DFT results

monoclinic Sc5VN6 [C2/m] | r²SCAN | mean atoms-in-molecules (AIM) basin volume for Sc: 8.5 Å^3 | mean atoms-in-molecules (AIM) basin volume for V: 8.5 Å^3 | mean atoms-in-molecules (AIM) basin volume for N: 13.3 Å^3
triclinic C14H11LiO4 [P-1] | r²SCAN+rVV10 | mean atoms-in-molecules (AIM) basin volume for Li: 3.1 Å^3 | mean atoms-in-molecules (AIM) basin volume for H: 6.2 Å^3 | mean atoms-in-molecules (AIM) basin volume for C: 10.3 Å^3 | mean atoms-in-molecules (AIM) basin volume for O: 16.6 Å^3
orthorhombic Ba2Au2Bi [Immm] | r²SCAN+rVV10 | mean atoms-in-molecules (AIM) basin volume for Ba: 27.1 Å^3 | mean atoms-in-molecules (AIM) basin volume for Au: 30.4 Å^3 | mean atoms-in-molecules (AIM) basin volume for Bi: 39.3 Å^3
orthorhombic Ca3La2Ag9 [C222] | r²SCAN | mean atoms-in-molecules (AIM) basin volume for Ca: 14.0 Å^3 | mean atoms-in-molecules (AIM) basin volume for La: 25.1 Å^3 | mean atoms-in-molecules (AIM) basin volume for Ag: 26.0 Å^3
YSc2Pd4In [R-3m] | r²SCAN | mean atoms-in-molecules (AIM) basin volume for Y: 14.2 Å^3 | mean atoms-in-molecules (AIM) basin volume for Sc: 11.1 Å^3 | mean atoms-in-molecules (AIM) basin volume for Pd: 23.4 Å^3 | mean atoms-in-molecules (AIM) basin volume for In: 18.6 Å^3
Ir3Te2Se4 [C2/m] | r²SCAN | mean atoms-in-molecules (AIM) basin volume for Ir: 18.6 Å^3 | mean atoms-in-molecules (AIM) basin volume for Te: 24.0 Å^3 | mean atoms-in-molecules (AIM) basin volume for Se: 22.2 Å^3
Y5Sn3C [P63/mcm] | r²SCAN | mean atoms-in-molecules (AIM) basin volume for Y: 17.1 Å^3 | mean atoms-in-molecules (AIM) basin volume for Sn: 41.0 Å^3 | mean atoms-in-molecules (AIM) basin volume for C: 19.6 Å^3
monoclinic Sc6P2Se3S [C2/m] | r²SCAN | mean atoms-in-molecules (AIM) basin volume for Sc: 11.0 Å^3 | mean atoms-in-molecules (AIM) basin volume for P: 27.2 Å^3 | mean atoms-in-molecules (AIM) basin volume for Se: 29.1 Å^3 | mean atoms-in-molecules (AIM) basin volume for S: 25.4 Å^3